At the r2SCAN level, La₂GeSi₃ [Imm2, No. 44] shows a modulus of rigidity of 32.6 GPa, an E-modulus of 85.9 GPa, a Poisson ratio (ν) of 0.32, a crystal density of 5.38 g/cm3, a bulk modulus under hydrostatic loading of 76.9 GPa and an elastic anisotropy (universal index) of 0.41. At the PBEsol level, Sn₅Pb₄Si₃ [P3m1, No. 156] shows a V/N of 32.6 A^3/atom. According to r2SCAN, GaPaV₂O₈ [Cmmm, No. 65] has a gallium electric field gradient (Vzz) of -0.73 ×10²¹ V/m², a (Vxx − Vyy)/Vzz at the Ga site of 0.60, a size of the Ga NMR quadrupolar coupling CQ of 3.02 MHz, a Ga NQR frequency ν_NQR (highest line) of 1.60 MHz, a vanadium electric field gradient (Vzz) of 1.49 ×10²¹ V/m² and a (Vxx − Vyy)/Vzz at the V site of 0.73. At the r2SCAN level, BaVSbO₆ [P3̄1c, No. 163] shows a modulus of rigidity of 38.0 GPa, an E-modulus of 101 GPa, a Poisson ratio (ν) of 0.33, a crystal density of 5.04 g/cm3, a bulk modulus under hydrostatic loading of 88.3 GPa and an elastic anisotropy (universal index) of 2.0. At the r2SCAN with spin–orbit coupling level, Ti₂Pd₅Cu [I4/mmm, No. 139] shows a magnetocrystalline anisotropy constant of 0.044 MJ/m³ and a magnetic anisotropy energy (MAE) of 0.016 meV per magnetic atom. According to HSE06 with spin–orbit coupling, Si₂BP [I4̄2d, No. 122] has a ratio of electrical conductivity to relaxation time at 600 K without doping of 0.00090 ×10¹⁸ per Ω m s and a ratio of electrical conductivity to relaxation time at 900 K without doping of 0.037 ×10¹⁸ per Ω m s. At the r2SCAN+rVV10 level, TlAgUTe₃ [Cmcm, No. 63] shows a Tl 6s contribution to N(EF) in states per eV per Tl atom of 0.004, a Tl 6p contribution to N(EF) in states per eV per Tl atom of 0.025, an Ag 4d contribution to N(EF) in states per eV per Ag atom of 0.021, a U 6d contribution to N(EF) in states per eV per U atom of 0.14, a U 5f contribution to N(EF) in states per eV per U atom of 1.67 and a Te 5s contribution to N(EF) in states per eV per Te atom of 0.006. According to r2SCAN, Na₂PtSe₂ [Cmc2₁, No. 36] (ε_[010] = +1.2%, uniaxial) has a lowest zone-center optical phonon frequency (negative if imaginary) of 21.16 cm⁻¹. At the r2SCAN+rVV10 level, amorphous Sn72In23Ga5 oxide (remark: a learned potential made the glass) shows a κ_min (Cahill-Pohl, 300 K) of 0.95 W/(m·K), a high-temperature limit of the Cahill-Pohl minimum thermal conductivity of 1.1 W/(m·K), a longitudinal acoustic (LA) sound velocity vLA of 5.24 km s⁻¹ and a shear wave velocity of 2.67 km s⁻¹. At the r2SCAN level, RbY2CuS4 [Cmcm] (at 600 K) shows a lattice thermal conductivity of 1.5 W/(m·K), a lattice contribution to thermal conductivity in the isotopically pure limit of 1.5 W/(m·K), a lattice thermal conductivity of a polycrystal with 100 nm grains of 1.2 W/(m·K), a thermal diffusivity α (lattice only) of 0.89 mm²/s, a volumetric heat capacity at constant volume of 1.74 MJ/(m³ K) and a mode-heat-capacity-weighted average anharmonic linewidth as a percentage of frequency of 4.6. According to r2SCAN, Sc₂Pd [P6̄2m, No. 189] has an ε′(633 nm) of 0.00 and an imaginary part of the dielectric function at 633 nm of 11. At the r2SCAN+rVV10 level, NaCu2SbCl6 [R-3] shows a conduction-band density-of-states effective mass of 1.3 m₀, a conduction-band effective DOS at 300 K of 3.9e+19 cm⁻³, an energy of the next conduction band above the lowest one of 0.50 eV, an effective mass of a hole (m*h) of 10 m₀, a hole DOS effective mass of 15 m₀ and a valence-band effective DOS at 300 K of 1.5e+21 cm⁻³. According to r2SCAN+U, Li₂SrCoO₄ [I4̄2m, No. 121] has a heat of formation of -1.99 eV per atom. At the r2SCAN level, MgMn₆GaGe₅ [Cm, No. 8] shows an elastic tensor component C44 of 61.0 GPa, an elastic tensor component C55 of 61.3 GPa, an elastic tensor component C66 of 59.3 GPa, an elastic tensor component C15 of 1.3 GPa, an elastic tensor component C25 of -0.1 GPa and an elastic tensor component C35 of -0.1 GPa. At the r2SCAN shifted to the HSE06 gap level, Bi₁₄Mo₅O₃₆ [C2, No. 5] shows a long-wavelength refractive index of 2.30, an optical dielectric constant of 5.29, a real refractive index (589 nm) of 2.39, a double refraction at long wavelengths of 0.024, a Δn at 589 nm of 0.033 and an Abbe's number of 19. At the r2SCAN+rVV10 level, K₂AlBr₅ [I4mm, No. 107] shows a nearest-neighbour Al–Br distance of 2.30 Å and a nearest-neighbour K–Br distance of 3.51 Å. According to PET-OMat-S (machine-learned potential), Ti₂Al₃Co₃ [R3̄m, No. 166] (using the Ti₂Al₃Pt₃ cell parameters) has a bulk modulus B of 61 GPa. According to HSE06, MgTi₄O₈ [F4̄3m, No. 216] has a calculated bandgap energy of 1.13 eV. At the HSE06 level, K₂CuMn₂(SH)S₃ [Pmc2₁, No. 26] shows a calculated min. direct gap of 3.24 eV. At the HSE06 level, HfZr₆In [Amm2, No. 38] (ε_[001] = -1.6%, uniaxial) shows a density of states N(E) averaged over approximately EF ± 0.4 eV of 0.927 states/eV per atom, a total energy per atom referenced to zero strain of 2.181 meV/atom and a uniaxial stress (+ tensile, − compressive) of -2.030 GPa. At the r2SCAN level, La₃Pd₅Si [Imma, No. 74] shows a reflectivity for light of wavelength 450 nm of 45 %, a reflectivity for light of wavelength 550 nm of 50 %, a reflectivity for light of wavelength 633 nm of 50 % and a reflectivity for light of wavelength 650 nm of 51 %. At the r2SCAN+U level, CaFeP₂O₇ [P1̄, No. 2] shows an electron effective mass at 14° from c* of 13 m₀, an electron effective mass at 15° from the normal to the bc plane of 16 m₀ and an electron effective mass at 2° from the b axis of 28 m₀. At the PBEsol level, RbBiSTe [R3m, No. 160] shows a calculated minimum vertical band gap of 1.368 eV. At the SevenNet-l3i5 (machine-learned potential) level, a neutral Al vacancy (10-fold site) in SrAl [Cmcm] (32-atom cell, Al-rich) shows a formation energy of 0.71 eV.